Within DFT-r2SCAN, BaHfAs2O8 (space group #12) is found to have a unit cell volume (Z = 2) of 381.3 Å³.
Within DFT-r2SCAN, NaNbWO6 (space group R3) is found to have a volume of the conventional unit cell (hexagonal axes, Z = 3) of 344.2 Å³.